Simulation summary

[r2SCAN with HSE06 band edges] calcio-olivine (Ca2SiO4), Cl on the O site, site 8d at 0.16 0.56 0.3: (+1/-1) level relative to the valence band maximum = 4.86 eV, (+1/-1) level's depth below the conduction band minimum = 1.07 eV
[hybrid DFT (HSE06)] C4H7InO5 (Cmcm): ion-clamped dielectric constant = 2.37, refr. index = 1.54, birefringence Δn = 0.094, R (below E_g) = 0.045, electronic part of the polarisability (α_el) = 12.9 Å³ per formula unit
[r2SCAN+rVV10] LaZnSb (P3m1): density of states at the Fermi level with spin-orbit coupling = 0.02 per eV per atom
[MS-PBEl] Mg2Co2Ga3 (C2/m) (remark: doubtful: it includes the strain energy of another functional's geometry): formation energy = -0.22 eV/atom